Simulation summary

| compound | space group | functional | perceptual lightness L* | a* (CIELAB colour) | CIELAB b* (+ yellow, − blue) | colour coordinate C* (CIELAB) |
|---|---|---|---|---|---|---|
| Ba6Mg5In | Immm | DFT-r2SCAN | 79 | -1 | 4 | 4 |